Calculated properties

Sr3Al2As4 (strontium aluminum arsenide) (C2/c), As-on-Al antisite defect, growth conditions most conducive to defect formation
functional: r2SCAN+rVV10 with HSE06 band edges
formation energy for EF in the middle of the band gap: 1.13 eV

tetragonal Bi2O2Te(112)/hexagonal MoSe2(0001)
functional: r2SCAN+rVV10
work of separation (WoS): 0.391 J/m^2
minimum atom–atom distance between film and substrate: 3.35 angstrom
potential step due to the interface dipole: -0.111 eV

KPH2Cl8 (P-1)
functional: r2SCAN+rVV10
E_above_hull: 33 meV per atom
cohesive energy (E_coh): 2.62 eV per atom
calculated density: 2.23 g/cm³

YIr2Si2 (I4/mmm)
functional: r²SCAN
phonon cutoff energy: 61 meV

BaCaAg2P2 (P-3m1)
functional: r²SCAN
ab-plane hole mass: 0.14 mₑ
hole eff. mass (c direction): 0.85 mₑ

Pd2Sc2O7 (palladium scandium oxide) (Fd-3m)
functional: r²SCAN
formation energy per atom: -2.06 eV per atom

Fd-3m TiW(111) [bcc (111)] on P-6m2 InSe(0001)
functional: r2SCAN+rVV10
minimum atom–atom distance between film and substrate: 2.47 angstrom
potential step due to the interface dipole: -1.75 eV

C10H8CdN2O4S (P-421m), negative charge carriers (e⁻)
functional: HSE06 + SOC
remark: The electrons are so heavy that they may hop rather than move in bands, which the calculation assumes
(PF/τ)_max (300 K): 5.2 ×10¹⁰ W/(m K² s)
(PF/τ)_max (600 K): 3.8 ×10¹⁰ W/(m K² s)
(PF/τ)_max (900 K): 2.7 ×10¹⁰ W/(m K² s)

La3SnTe2 (lanthanum tin telluride) (Immm)
functional: PBEsol + SOC
Tc with μ* = 0.10: 0.00 K
Tc with μ* = 0.16: 0.00 K

Al4GeO8 (C2/m), F on O's site, site 4i at 0.17 0 0.22
functional: r2SCAN with HSE06 band edges
(1+/1-) charge transition level above the VBM: 4.99 eV
(1+/1-) charge transition level below the CBM: 0.96 eV

stibnite (Sb2S3), Cr at the Sb position, growth environment most conducive to this defect, lattice site 4c (0.35, 0.25, 0.96)
functional: r2SCAN+rVV10 with HSE06 band edges
formation energy for EF in the middle of the band gap: 0.86 eV

ZnSnAsP (I212121)
functional: G₀W₀@r2SCAN
electron energy at the onset of rapid impact ionization from G0W0: 5.13 eV
calculated G0W0 band gap used for the impact ionization rates: 1.20 eV
hole energy at the onset of rapid impact ionization from G₀W₀: 4.6 eV
electron lifetime τ(Ec + 15 eV) from G_0W_0: 0.51 fs

Mg2NiPt (Cmmm)
functional: r²SCAN
worst-axis resistivity scaling figure of merit ρ0 × λ: 15.8 ×10⁻¹⁶ Ω m²

Ba3Mg2Al7 (R-3m)
functional: r²SCAN
imaginary part of the dielectric constant due to interband transitions at 3 eV: 12
imaginary part of the dielectric constant due to interband transitions at 5 eV: 3.9

TaPd6Sn (P4/mmm)
functional: r²SCAN
remark: metallic, and in good metals electrons carry most of the heat
K/G: 2.51
longitudinal wave velocity: 4.81 km/s
vt: 2.45 km/s
average speed of sound: 2.75 km/s
θD: 327 K
κL,min: 0.86 W/mK

NaV2O4 (sodium vanadium oxide) (Pmmn)
functional: r²SCAN
formation energy per atom: -2.52 eV per atom